DFT results

AsILa4O4 (P4/mmm), temperature: 300 by r2SCAN+rVV10 → fractional four-phonon contribution to the inverse lifetime of heat-carrying phonons at 300 K from Boltzmann transport theory at the r2SCAN level 13 %, r2SCAN BTE mean free path Λ_50 at 50% thermal conductivity accumulation at 300 K 12.6 nm
NaAuO2 (C2/m), temperature: 300 by r2SCAN meta-GGA → fractional four-phonon contribution to the inverse lifetime of heat-carrying phonons at 300 K from Boltzmann transport theory at the r2SCAN level 12 %, r2SCAN BTE mean free path Λ_50 at 50% thermal conductivity accumulation at 300 K 42.4 nm
BeAs (P21/m), temperature: 300 by r2SCAN meta-GGA → fractional four-phonon contribution to the inverse lifetime of heat-carrying phonons at 300 K from Boltzmann transport theory at the r2SCAN level 14 %, r2SCAN BTE mean free path Λ_50 at 50% thermal conductivity accumulation at 300 K 45.4 nm
K4S2Te (R-3m), temperature: 300 by r2SCAN+rVV10 → fractional four-phonon contribution to the inverse lifetime of heat-carrying phonons at 300 K from Boltzmann transport theory at the r2SCAN level 14 %, r2SCAN BTE mean free path Λ_50 at 50% thermal conductivity accumulation at 300 K 22.1 nm
Cs2PdSb2 (Cmcm), temperature: 300 by r2SCAN+rVV10 → fractional four-phonon contribution to the inverse lifetime of heat-carrying phonons at 300 K from Boltzmann transport theory at the r2SCAN level 25 %, r2SCAN BTE mean free path Λ_50 at 50% thermal conductivity accumulation at 300 K 3.9 nm
LiGaF3 (P-1), temperature: 300 by r2SCAN meta-GGA → fractional four-phonon contribution to the inverse lifetime of heat-carrying phonons at 300 K from Boltzmann transport theory at the r2SCAN level 20 %, r2SCAN BTE mean free path Λ_50 at 50% thermal conductivity accumulation at 300 K 7.9 nm
Be2Se4Th (Cccm), temperature: 300, grain: 50 by r2SCAN meta-GGA → fractional four-phonon contribution to the inverse lifetime of heat-carrying phonons at 300 K from Boltzmann transport theory at the r2SCAN level 3 %, r2SCAN BTE mean free path Λ_50 at 50% thermal conductivity accumulation at 300 K 42.2 nm, bulk-normalised phonon thermal conductivity κ_ph/κ_ph,bulk at grain size d = 50 nm and T = 300 K (r2SCAN) 51 %
A-type Y2O3 (P-3m1), temperature: 300 by r2SCAN meta-GGA → fractional four-phonon contribution to the inverse lifetime of heat-carrying phonons at 300 K from Boltzmann transport theory at the r2SCAN level 11 %, r2SCAN BTE mean free path Λ_50 at 50% thermal conductivity accumulation at 300 K 12.1 nm